Simulation summary

W2MoVTe8 (space group P3m1), -0.75% biaxial strain in the (0001) plane by r2SCAN+rVV10 → lattice constant a 3.533 Å, lattice constant c 28.45 Å, density 8.288 g/cm³, mean distance to the nearest neighbour 2.716 Å, shortest distance from Mo to its first shell of neighbours 2.721 Å, longest distance from Mo to its first shell of neighbours 2.722 Å
Nb7In (space group Cmmm), at 3 GPa by r2SCAN → lattice constant a 6.566 Å, lattice constant b 13.02 Å, lattice constant c 3.376 Å, density 8.810 g/cm³, mean distance to the nearest neighbour 2.842 Å, mean distance from the Nb site to its first shell of neighbours 3.029 Å
ordered HfS1.5Se0.5 (space group Pm), -2.25% equibiaxial strain in (100) by HSE06+D3 → lattice constant a 6.167 Å, lattice constant b 3.564 Å, lattice constant c 6.167 Å, density 6.519 g/cm³, mean distance to the nearest neighbour 2.532 Å, shortest distance from Hf to its first shell of neighbours 2.508 Å
Zr2IrRu3 (space group R-3m), +1.5% equibiaxial strain in (0001) by r2SCAN → lattice constant a 5.217 Å, lattice constant c 12.81 Å, density 11.18 g/cm³, mean distance to the nearest neighbour 2.759 Å, shortest distance from Ru to its first shell of neighbours 2.609 Å, longest distance from Ru to its first shell of neighbours 2.613 Å
LaYSn2Sb2O12 (space group P31m) by r2SCAN → lattice constant a 5.322 Å, lattice constant c 10.18 Å, density 5.990 g/cm³, mean distance to the nearest neighbour 2.056 Å, shortest distance from La to its first shell of neighbours 2.316 Å, longest distance from La to its first shell of neighbours 2.316 Å
La6Cu3Ni (space group Amm2), +0.5% strain applied along the [010] axis by r2SCAN → lattice constant a 5.130 Å, lattice constant b 5.171 Å, lattice constant c 20.20 Å, density 6.710 g/cm³, mean distance to the nearest neighbour 3.064 Å, shortest distance from Ni to its first shell of neighbours 3.013 Å
MnHgCl2 (space group C2/m), +0.8% equibiaxial strain in (010) by PBEsol → lattice constant a 6.201 Å, lattice constant b 3.560 Å, density 5.237 g/cm³, mean distance to the nearest neighbour 2.757 Å, shortest distance from Mn to its first shell of neighbours 2.489 Å, longest distance from Mn to its first shell of neighbours 2.505 Å
YRuPdSi2 (space group I-4m2), Ga substituting for Si, 1 in 10 by r2SCAN → lattice constant a 4.072 Å, lattice constant c 10.06 Å, mean distance from the doped site to its 5 nearest neighbours 2.485 Å, change in volume per atom 0.896 %
2H-AgAlO2, +2% equibiaxial strain in (0001) by r2SCAN → lattice constant a 2.937 Å, lattice constant c 12.19 Å, density 6.086 g/cm³, mean distance to the nearest neighbour 1.981 Å, shortest distance from O to its first shell of neighbours 1.938 Å, longest distance from O to its first shell of neighbours 2.108 Å; vs observed: unstrained AgAlO2 (2H, P63/mmc): a = 2.896, c = 12.219 Å (single crystal, X-ray diffraction)
SrTi4O8 (space group R-3m), substitutional zirconium on the titanium site (site 1 of 2), sublattice concentration 1/8 by r2SCAN → lattice constant a 5.972 Å, lattice constant c 18.04 Å, mean distance from the doped site to its 6 nearest neighbours 2.116 Å, change in volume per atom 2.671 %
ordered GeSe0.75Te0.25, sheet by PBEsol → lattice constant a 4.002 Å, lattice constant b 8.204 Å, mean distance to the nearest neighbour 2.549 Å, height between the outermost atoms 2.912 Å
ordered WTe1.75S0.25 (space group Pm), -0.75% equibiaxial strain in (001) by r2SCAN+D3(BJ) → lattice constant a 6.118 Å, lattice constant b 3.428 Å, lattice constant c 14.27 Å, density 9.217 g/cm³, mean distance to the nearest neighbour 2.683 Å, shortest distance from W to its first shell of neighbours 2.506 Å